amorphous titanium lanthanum niobium oxide (La/(Ti+La+Nb) = 0.32, Nb/(Ti+La+Nb) = 0.2)
functional: r2SCAN+rVV10
remark: a learned potential made the glass
harmonic heat capacity (500 K): 0.559 J/(g K)
harmonic heat capacity (600 K): 0.578 J/(g K)

amorphous S-Sb (37 at.% Sb, balance S)
functional: r2SCAN+rVV10
remark: a learned potential made the glass
harmonic heat capacity (100 K): 0.233 J/(g K)
harmonic heat capacity (150 K): 0.292 J/(g K)
harmonic heat capacity (200 K): 0.324 J/(g K)
harmonic heat capacity (250 K): 0.342 J/(g K)
harmonic heat capacity (300 K): 0.353 J/(g K)
harmonic heat capacity (400 K): 0.365 J/(g K)

amorphous Ta52Ti21Ge20Hf7 oxide
functional: r2SCAN+rVV10
remark: a learned potential made the glass
harmonic heat capacity (500 K): 0.424 J/(g K)
harmonic heat capacity (600 K): 0.440 J/(g K)

amorphous Nb-Ta-O (cation ratio Nb:Ta = 51:49)
functional: r2SCAN+rVV10
remark: a learned potential made the glass
harmonic heat capacity (500 K): 0.436 J/(g K)
harmonic heat capacity (600 K): 0.452 J/(g K)

Fe-Al-B-Si glass (19 at.% Al, 14 at.% B and 7 at.% Si, balance Fe)
functional: r2SCAN meta-GGA
remark: a learned potential made the glass
harmonic heat capacity (100 K): 0.248 J/(g K)
harmonic heat capacity (150 K): 0.363 J/(g K)
harmonic heat capacity (200 K): 0.433 J/(g K)
harmonic heat capacity (250 K): 0.478 J/(g K)
harmonic heat capacity (300 K): 0.506 J/(g K)
harmonic heat capacity (400 K): 0.540 J/(g K)

amorphous tantalum titanium oxide (Ta0.9Ti0.1O2.45)
functional: r2SCAN+rVV10
remark: a learned potential made the glass
harmonic heat capacity (100 K): 0.133 J/(g K)
harmonic heat capacity (150 K): 0.195 J/(g K)
harmonic heat capacity (200 K): 0.243 J/(g K)
harmonic heat capacity (250 K): 0.279 J/(g K)
harmonic heat capacity (300 K): 0.307 J/(g K)
harmonic heat capacity (400 K): 0.344 J/(g K)

amorphous hafnium lanthanum oxide (La/(Hf+La) = 0.37)
functional: r2SCAN+rVV10
remark: a learned potential made the glass
harmonic heat capacity (100 K): 0.133 J/(g K)
harmonic heat capacity (150 K): 0.191 J/(g K)
harmonic heat capacity (200 K): 0.235 J/(g K)
harmonic heat capacity (250 K): 0.266 J/(g K)
harmonic heat capacity (300 K): 0.288 J/(g K)
harmonic heat capacity (400 K): 0.316 J/(g K)

amorphous Se-Ge-Sb-Ga (25 at.% Ge, 14 at.% Sb and 6 at.% Ga, balance Se)
functional: r2SCAN+rVV10
remark: a learned potential made the glass
harmonic heat capacity (100 K): 0.215 J/(g K)
harmonic heat capacity (150 K): 0.254 J/(g K)
harmonic heat capacity (200 K): 0.273 J/(g K)
harmonic heat capacity (250 K): 0.282 J/(g K)
harmonic heat capacity (300 K): 0.288 J/(g K)
harmonic heat capacity (400 K): 0.293 J/(g K)

amorphous W70B30
functional: r2SCAN meta-GGA
remark: a learned potential made the glass
harmonic heat capacity (500 K): 0.176 J/(g K)
harmonic heat capacity (600 K): 0.180 J/(g K)

amorphous bismuth lead oxide (Pb/(Bi+Pb) = 0.34)
functional: r2SCAN+rVV10
remark: a learned potential made the glass; the cells have voids
harmonic heat capacity (100 K): 0.129 J/(g K)
harmonic heat capacity (150 K): 0.164 J/(g K)
harmonic heat capacity (200 K): 0.189 J/(g K)
harmonic heat capacity (250 K): 0.206 J/(g K)
harmonic heat capacity (300 K): 0.217 J/(g K)
harmonic heat capacity (400 K): 0.231 J/(g K)